DFT results

Compound, Space group, Functional, Remark, Total spin moment [μB/formula unit]
U3GeN4, No. 123, r2SCAN, the magnetic order is undecided, 0.00